calcium hexafluorosilicate (CaSiF6) (No. 148) was studied in r2SCAN (remark: doubtful: it relaxed to a cell whose proportions differ from the given one's by over 8%), where its computed band-gap energy equals 8.74 eV.
Rb6NiPd2Cr6Te12 (No. 69) was studied in r²SCAN+rVV10, where its computed band-gap energy equals 0.58 eV.
Within HSE06, TlVO2(TeO3) (No. 33) is found to have a computed band-gap energy of 3.54 eV.
Within HSE06, C3H7N9O (P21/c) is found to have a computed band-gap energy of 4.16 eV.
Within HSE06, Y6P5Bi (No. 12) is found to have a computed band-gap energy of 0.00 eV.
Within SCAN, L12 NbCo3 (-1.6% uniaxial strain along [001]) is found to have a computed band-gap energy of 0.00 eV.
Within HSE06, Bi4Ti3O12 (Pc) is found to have a computed band-gap energy of 3.83 eV. In experiments on Bi4Ti3O12 (phase not stated), the band gap is 2.9 eV (photocatalyst sample).
Within r²SCAN+rVV10, Y7CoI12 (No. 148) is found to have a computed band-gap energy of 0.32 eV.